Computed values

With r2SCAN meta-GGA, we obtain for Y2Si in I4/mmm (remark: the magnetic order is undecided) a total magnetic moment of 0.44 μB per formula unit.